First-principles data

## hexagonal Pb2 Zr1 (P6222)
DFT (r2SCAN) results
cell volume V (9 atoms): 225.4 Å³
volume per atom: 25.04 Å³

## tetragonal Au1 Ir1 Mg2 Sb2 (P-4m2)
r2SCAN+rVV10 results
cell volume V (Z = 1): 126.4 Å³
volume per atom: 21.07 Å³

## monoclinic Mg2 S1 Se3 Te1 Zn3 (Cm)
DFT-PBEsol results
cell volume V: 483.3 Å³
number of formula units Z: 2

## orthorhombic Cd1 F7 Rb1 Zr1 (Cmcm)
DFT (r2SCAN) results
cell volume V (40 atoms): 645.2 Å³

## alpha-CaF2
DFT-PBE results
cell volume V (Z = 4): 167.6 Å³

## monoclinic In2Ge2O7
DFT (r2SCAN) results
cell volume V (Z = 2): 285.3 Å³
volume per atom: 12.97 Å³

## triclinic O7 Sb4 (P-1)
DFT (r2SCAN) results
cell volume V (Z = 2): 323.8 Å³

## cubic Ga1 Mn1 (P213)
DFT-PBEsol results
cell volume V (Z = 4): 104.9 Å³